First-principles data

We ran HSE12s on orthorhombic AgAl₄NiPtRu [#47] and found that its electronic DOS in a window of about ±0.2 eV centered on the Fermi energy is 0.206 states/eV per atom. We ran WC on Nb5Ru [P4/mmm] (+1.6% uniaxial strain along [100]) and found that its electronic DOS in a window of about ±0.2 eV centered on the Fermi energy is 0.801 states/eV per atom. When tetragonal CCo₂RuSc [#123] (ε_biax = +2% in the (001) plane, all other strains zero) is calculated with optB88-vdW, the electronic DOS in a window of about ±0.2 eV centered on the Fermi energy is 0.450 states/eV per atom, the near-E_F spin polarization is -50.83 %, the largest single-site spin moment (m_max) is 0.560 Bohr magnetons, the elastic strain energy is 14.34 meV/atom and the average in-plane stress (tensile positive) is 9.251 GPa. We ran optB88-vdW+U on hexagonal Cu₄LaMg₂Sm [#187] (-1% uniaxial deformation along [0001]) and found that its electronic DOS in a window of about ±0.2 eV centered on the Fermi energy is 1.345 states/eV per atom, its near-E_F spin polarization is 56.45 % and its largest single-site spin moment (m_max) is 5.427 Bohr magnetons. We ran r2SCAN on the (11-20) rhombohedral GaLa₄Zn₃ surface [#166] (7.8 Å slab) and found that its electronic DOS in a window of about ±0.2 eV centered on the Fermi energy is 0.744 states/eV per atom. In experiments on TaN (hexagonal), the Young's modulus is 590 GPa. When cubic tantalum mononitride (TaN) [#221] is calculated with PBEsol, the electronic DOS in a window of about ±0.2 eV centered on the Fermi energy is 0.733 states/eV per atom, the polycrystalline shear modulus in the Voigt-Reuss-Hill approximation is 76.17 GPa, the Hill Young's modulus E_H is 210.5 GPa, the elastic stiffness coefficient c11 is 469.4 GPa, the elastic stiffness coefficient c12 is 211.2 GPa and the elastic stiffness coefficient c44 is 52.73 GPa. When tetragonal Al₂Ni₃PdTi₂ [#115] is calculated with SCAN+rVV10, the electronic DOS in a window of about ±0.2 eV centered on the Fermi energy is 0.759 states/eV per atom. We ran PBEsol on tetragonal HfMoSi₄Ti₄ [#83] (under uniaxial strain of +2.4% in the [110] direction, other dimensions fixed) and found that its electronic DOS in a window of about ±0.2 eV centered on the Fermi energy is 0.470 states/eV per atom, its elastic strain energy is 8.218 meV/atom and its applied uniaxial stress (σ > 0 for tension) is 7.368 GPa. When hexagonal Co₃Ga₂Sr [#191] is calculated with r2SCAN+SOC, the electronic DOS in a window of about ±0.2 eV centered on the Fermi energy is 0.501 states/eV per atom, the largest single-site spin moment (m_max) is 1.250 Bohr magnetons and the maximum absolute site-resolved orbital moment m_orb is 0.073 Bohr magnetons. We ran PBEsol on HfTiNbSn [P4mm] (-1.6% biaxial strain in the (001) plane) and found that its electronic DOS in a window of about ±0.2 eV centered on the Fermi energy is 0.701 states/eV per atom, its avg. Fermi velocity v_F is 3.942 10⁵ m/s, its elastic strain energy is 6.423 meV/atom and its average in-plane stress (tensile positive) is -3.264 GPa. When the (001) surface of Y2Ta2C3 [C2/m] (5.4 Å film) is calculated with PBEsol, the electronic DOS in a window of about ±0.2 eV centered on the Fermi energy is 0.730 states/eV per atom. When tetragonal NiTiZr₂ [#123] is calculated with r2SCAN, the electronic DOS in a window of about ±0.2 eV centered on the Fermi energy is 1.011 states/eV per atom, the avg. Fermi velocity v_F is 2.814 10⁵ m/s, the polycrystalline shear modulus in the Voigt-Reuss-Hill approximation is 43.17 GPa, the Hill Young's modulus E_H is 115.6 GPa, the elastic stiffness coefficient c11 is 197.6 GPa and the elastic stiffness coefficient c12 is 70.58 GPa. When rhombohedral MoTa₂W₄ [#166] (-2.4% uniaxial deformation along [0001]) is calculated with SCAN+rVV10, the electronic DOS in a window of about ±0.2 eV centered on the Fermi energy is 0.395 states/eV per atom. We ran r2SCAN+SOC on the (110) tetragonal Pt₅Ru surface [#123] (7.7 Å slab) and found that its electronic DOS in a window of about ±0.2 eV centered on the Fermi energy is 1.336 states/eV per atom. We ran PBEsol on tetragonal As₂BaCdMnO₂Zn₂ [#107] (cell parameters taken from BaSrMnZn₂As₂O₂) and found that its electronic DOS in a window of about ±0.2 eV centered on the Fermi energy is 0.152 states/eV per atom, its near-E_F spin polarization is 34.08 % and its largest single-site spin moment (m_max) is 3.977 Bohr magnetons. We ran PBEsol on orthorhombic CGeSi₅Sn [#16] (+1.5% uniaxial deformation along [001]) and found that its electronic DOS in a window of about ±0.2 eV centered on the Fermi energy is 0.187 states/eV per atom, its elastic strain energy is 1.353 meV/atom and its applied uniaxial stress (σ > 0 for tension) is 1.490 GPa. When orthorhombic NbRu₃ [#25] is calculated with TPSS, the electronic DOS in a window of about ±0.2 eV centered on the Fermi energy is 1.030 states/eV per atom and the avg. Fermi velocity v_F is 3.675 10⁵ m/s. When the (001) orthorhombic GaIrSc surface [#62] (15.0 Å slab) is calculated with r2SCAN, the electronic DOS in a window of about ±0.2 eV centered on the Fermi energy is 0.553 states/eV per atom. We ran r2SCAN on orthorhombic Al₂MoTi [#44] and found that its electronic DOS in a window of about ±0.2 eV centered on the Fermi energy is 0.658 states/eV per atom and its avg. Fermi velocity v_F is 2.784 10⁵ m/s. When the (001) surface of V2Pt [Fmmm] (5.9 Å film) is calculated with r2SCAN, the electronic DOS in a window of about ±0.2 eV centered on the Fermi energy is 1.327 states/eV per atom. When Ta3Ir2PdGaAlIn [Pm] (+1.5% uniaxial strain along [001], other dimensions held) is calculated with OFR2, the electronic DOS in a window of about ±0.2 eV centered on the Fermi energy is 0.457 states/eV per atom. When the (110) surface of Hf2MoRu [P4/mmm] (6.8 Å film) is calculated with HSEsol, the electronic DOS in a window of about ±0.2 eV centered on the Fermi energy is 0.825 states/eV per atom. When cubic CuGaY₂ [#225] is calculated with rSCAN, the electronic DOS in a window of about ±0.2 eV centered on the Fermi energy is 0.630 states/eV per atom and the avg. Fermi velocity v_F is 3.125 10⁵ m/s. When W3TiRh2 [Fmm2] is calculated with r2SCAN+SOC, the electronic DOS in a window of about ±0.2 eV centered on the Fermi energy is 0.806 states/eV per atom. When cubic AlRh₂Ti [#225] is calculated with r2SCAN+SOC, the electronic DOS in a window of about ±0.2 eV centered on the Fermi energy is 0.754 states/eV per atom. When Sn3SiGe4 [Pmm2] is calculated with PBEsol, the electronic DOS in a window of about ±0.2 eV centered on the Fermi energy is 0.087 states/eV per atom. We ran PBEsol+SOC on tetragonal Ba₂HfO₆Ta [#123] and found that its electronic DOS in a window of about ±0.2 eV centered on the Fermi energy is 0.229 states/eV per atom. We ran r2SCAN+D3(BJ)+SOC on monoclinic Ba₃Sr [#12] and found that its electronic DOS in a window of about ±0.2 eV centered on the Fermi energy is 1.611 states/eV per atom. We ran r2SCAN+rVV10 on the (110) tetragonal Al₃Ni₂Ru₃Ti₂ surface [#99] (8.5 Å slab) and found that its electronic DOS in a window of about ±0.2 eV centered on the Fermi energy is 0.511 states/eV per atom. When ScZrP [P4/nmm] (on the lattice of ScTiP) is calculated with HSEsol+SOC, the electronic DOS in a window of about ±0.2 eV centered on the Fermi energy is 0.594 states/eV per atom. When TiZrS2Se2 [P-3m1] (at 6 GPa) is calculated with LDA, the electronic DOS in a window of about ±0.2 eV centered on the Fermi energy is 0.230 states/eV per atom. When Zr4BN3 [Pm-3m] (at 2 GPa) is calculated with LDA, the electronic DOS in a window of about ±0.2 eV centered on the Fermi energy is 0.321 states/eV per atom.